Cr5S8 (C2/m) | r²SCAN | DOS at the Fermi level: 0.20 per eV per atom
wurtzite manganese(II) oxide (P63mc) | r²SCAN (remark: not the ground state) | lowest optical-branch frequency at the BZ center (negative for an imaginary mode): 98.44 1/cm
AgCuS (silver copper sulfide) (Pnma) | r²SCAN | mean vibrational wavenumber of the Ag sublattice: 71 1/cm | mean vibrational wavenumber of the Cu sublattice: 117 1/cm | mean vibrational wavenumber of the S sublattice: 257 1/cm
Li2HgAlF8 (Cmmm) | r²SCAN | d_NN(Al–F): 1.78 Å | d_NN(Li–F): 1.96 Å | d_NN(Hg–F): 2.02 Å
HfTa3Cr8 (P3m1) | r²SCAN | principal EFG component V_zz at the Hf site: 2.51 ×10²¹ V/m² | EFG asymmetry parameter η at the Hf site: 0.00 | Hf NQCC (absolute value): 205 MHz | highest NQR transition frequency for Hf: 43.9 MHz
Ti2PdSi2 (Immm) | r²SCAN | volume: 14.9 Å³ per atom
Fe3Pt12Zn (P4/mmm) | r²SCAN | mean Bader atomic volume of iron: 9.5 Å^3 | mean Bader atomic volume of platinum: 16.4 Å^3 | mean Bader atomic volume of zinc: 9.8 Å^3
FeAl (Imma) | r²SCAN | bare conduction-electron plasma energy E_p: 2.67 eV | energy of the lowest-lying plasmon: 18.62 eV | solar absorptance of an opaque sample: 47 % | luminous transmittance T_lum for a 10 nm thin film: 28 % | average interband ε₂ between 800 and 2500 nm: 38